Within DFT-r2SCAN, monoclinic Sc$_{2}$TaC$_{3}$ (C2/m, No. 12) is found to have an E above hull of 69 meV/atom, an E$_{coh}$ of 7.16 eV atom⁻¹, an electronic DOS g(E$_{F}$) of 0.40 per eV per atom, an unenhanced Sommerfeld coefficient γ of 5.64 mJ/(mol K²), a density ρ of 7.08 g/cm³ and a formation energy per atom including spin-orbit coupling of -0.682 eV atom⁻¹.
Within DFT-r2SCAN, ScTiIr (P-62m) is found to have an E above hull of 49 meV/atom, an E$_{coh}$ of 6.08 eV atom⁻¹, an electronic DOS g(E$_{F}$) of 1.23 per eV per atom, an unenhanced Sommerfeld coefficient γ of 8.70 mJ/(mol K²), a density ρ of 8.73 g/cm³ and a formation energy per atom including spin-orbit coupling of -0.813 eV atom⁻¹.
Within DFT-r2SCAN, rhombohedral V$_{2}$InC (R-3m, No. 166) is found to have an E above hull of 38 meV/atom, an E$_{coh}$ of 5.24 eV atom⁻¹, an electronic DOS g(E$_{F}$) of 0.55 per eV per atom, an unenhanced Sommerfeld coefficient γ of 5.20 mJ/(mol K²) and a density ρ of 7.08 g/cm³.
Within DFT-r2SCAN, trigonal CaGa$_{2}$Si$_{2}$ (P-3m1, No. 164) is found to have an E above hull of 97 meV/atom, an E$_{coh}$ of 3.68 eV atom⁻¹, an electronic DOS g(E$_{F}$) of 0.15 per eV per atom, an unenhanced Sommerfeld coefficient γ of 1.80 mJ/(mol K²) and a density ρ of 3.74 g/cm³.
La3Ni2Rh4 (P-1) was studied in DFT-r2SCAN, where its E above hull equals 11 meV/atom, its E$_{coh}$ equals 5.37 eV atom⁻¹, its electronic DOS g(E$_{F}$) equals 0.59 per eV per atom, its unenhanced Sommerfeld coefficient γ equals 12.42 mJ/(mol K²) and its density ρ equals 9.79 g/cm³.
monoclinic Y$_{2}$Mo$_{4}$Si$_{3}$C$_{3}$ (C2/c, No. 15) was studied in DFT-r2SCAN, where its E above hull equals 72 meV/atom, its E$_{coh}$ equals 6.06 eV atom⁻¹, its electronic DOS g(E$_{F}$) equals 0.37 per eV per atom, its unenhanced Sommerfeld coefficient γ equals 10.4 mJ/(mol K²) and its density ρ equals 6.68 g/cm³.
Within DFT-r2SCAN, orthorhombic Sc$_{2}$HfPt$_{3}$ (Immm, No. 71) is found to have an E above hull of 9 meV/atom, an E$_{coh}$ of 6.52 eV atom⁻¹, an electronic DOS g(E$_{F}$) of 0.51 per eV per atom, an unenhanced Sommerfeld coefficient γ of 7.20 mJ/(mol K²), a density ρ of 12.71 g/cm³ and a formation energy per atom including spin-orbit coupling of -1.263 eV atom⁻¹.
tetragonal Sr$_{2}$Ni$_{3}$Sb$_{4}$ (P-4m2, No. 115) was studied in DFT-r2SCAN, where its E above hull equals 32 meV/atom, its E$_{coh}$ equals 3.68 eV atom⁻¹, its electronic DOS g(E$_{F}$) equals 0.47 per eV per atom, its unenhanced Sommerfeld coefficient γ equals 9.90 mJ/(mol K²), its density ρ equals 6.68 g/cm³ and its formation energy per atom including spin-orbit coupling equals -0.603 eV atom⁻¹.
monoclinic MoGa$_{3}$ (C2/m, No. 12) was studied in DFT-r2SCAN, where its E above hull equals 38 meV/atom, its E$_{coh}$ equals 3.68 eV atom⁻¹, its electronic DOS g(E$_{F}$) equals 0.03 per eV per atom, its unenhanced Sommerfeld coefficient γ equals 0.28 mJ/(mol K²) and its density ρ equals 8.37 g/cm³.
Au2InAl (R-3m) was studied in DFT-r2SCAN, where its E above hull equals 111 meV/atom, its E$_{coh}$ equals 3.44 eV atom⁻¹, its electronic DOS g(E$_{F}$) equals 0.33 per eV per atom, its unenhanced Sommerfeld coefficient γ equals 3.16 mJ/(mol K²), its density ρ equals 11.53 g/cm³ and its formation energy per atom including spin-orbit coupling equals -0.236 eV atom⁻¹.
Li2YAlGe2 (Pmc21) was studied in DFT-r2SCAN, where its E above hull equals 0.0 meV/atom, its E$_{coh}$ equals 3.70 eV atom⁻¹, its electronic DOS g(E$_{F}$) equals 0.04 per eV per atom, its unenhanced Sommerfeld coefficient γ equals 0.60 mJ/(mol K²) and its density ρ equals 3.92 g/cm³.
Within DFT-r2SCAN, tetragonal BaMg$_{2}$GaGe (I4mm, No. 107) is found to have an E above hull of 0.0 meV/atom, an E$_{coh}$ of 2.92 eV atom⁻¹, an electronic DOS g(E$_{F}$) of 0.30 per eV per atom, an unenhanced Sommerfeld coefficient γ of 3.50 mJ/(mol K²) and a density ρ of 4.33 g/cm³.